Within DFT-r2SCAN, TiMoB2 [Pmc21] is found to have an average interband ε₂ between 800 and 2500 nm of 41. ZrGaAl [P-6m2] was studied in DFT-r2SCAN, where its volume per atom equals 17.9 Å^3/atom. IrPt3 [R-3m] was studied in DFT-r2SCAN, where its interband contribution to ε_2 at 3 eV equals 12 and its interband contribution to ε_2 at 5 eV equals 4.6. Sc3ZnO [P63/m] was studied in MACE-MPA-0 (machine-learned potential), where its incompressibility equals 91 GPa.